Calculated properties

We ran HSE06 on Cu2Ag2F5 in Cm and found that its calculated gap of one spin is 1.48 eV.